DFT results

compound & space group & theory & result \\
\hline
RbNaCdO$_{2}$ & C2/c, #15 & SevenNet-0 (machine-learned potential) & unit cell volume 377.4 Å³; number of atoms in the cell 20 \\
LiAlTi2O6 & Pmm2 & SevenNet-l3i5 (machine-learned potential) & unit cell volume (10 atoms) 133.4 Å³ \\
monoclinic InGaO$_{3}$ & - & PBE+D4 & cell volume V 253.6 Å³; number of atoms in the cell 20 \\
Co$_{2}$Pd$_{2}$Si$_{3}$Ge & Pm, #6 & DFT-PBE & cell volume (8 atoms) 110.1 Å³; volume per atom 13.76 Å³ \\
zinc-blende CuCl & F$\bar{4}$3m, #216 & BLYP & unit cell volume 172.0 Å³; number of formula units Z 4 \\
Au3Ag2In & Pmmn & DFT-r2SCAN & volume of the conventional unit cell 216.4 Å³; number of formula units Z 2 \\
Ta$_{4}$Cr & R$\bar{3}$m, #166 & OFR2 & cell volume V (hexagonal axes, Z = 3) 247.2 Å³ \\
ScCuSSe & C2/m, #12 & PET-OMAD-S (machine-learned potential) & conventional cell volume 301.8 Å³; number of formula units Z 4 \\
Zn$_{3}$Y & Pm$\bar{3}$m, #221 & TM & unit-cell volume 72.60 Å³; number of atoms in the cell 4 \\
VCrBC & Cmcm & DFT-r2SCAN & volume of the unit cell (Z = 4) 137.9 Å³ \\
Pb$_{2}$MgNSb & P4/mmm, #123 & PET-OMat-S (machine-learned potential) & unit cell volume (Z = 1) 117.6 Å³ \\
Sr$_{2}$Ca$_{2}$AsBiO & I4mm, #107 & DFT-HSE06 & unit cell volume (Z = 2) 376.0 Å³ \\
InGaS$_{3}$ & R3m, #160 & r2SCAN+rVV10 & unit cell volume (hexagonal axes, Z = 3) 330.3 Å³; volume per atom 22.02 Å³ \\
Cu$_{2}$GaBS$_{4}$ & C2, #5 & DFT-r2SCAN & unit-cell volume (Z = 2) 260.1 Å³; volume per atom 16.26 Å³ \\
InGa$_{2}$As$_{3}$ & I$\bar{4}$m2, #119 & PET-OMAD-S (machine-learned potential) & volume of the conventional unit cell (Z = 2) 294.0 Å³ \\
Ga$_{2}$AlAs$_{3}$ & P3m1, #156 & PBEsol+D3(BJ) & unit cell volume 132.7 Å³; number of atoms in the cell 6; volume per atom 22.12 Å³ \\